First-principles data

Calculations on BiI₃Zn₃ [Pm] with DFT-LDA yield a conventional cell volume (Z = 1) of 228.5 Å³. With GGA-PBEsol, we obtain for Fe₃NiPd₂ [Imma] a unit cell volume (24 atoms) of 298.3 Å³ and a volume per atom of 12.43 Å³. Calculations on Ag₂Co₃Ru [P3m1] with MACE-MPA-0 (machine-learned potential) yield a volume of the conventional unit cell of 82.88 Å³ and a number of formula units Z of 1. Calculations on GaMg₂Si [Amm2] with DFT-LDA yield a cell volume of 147.8 Å³, a number of atoms in the cell of 8 and a volume per atom of 18.47 Å³.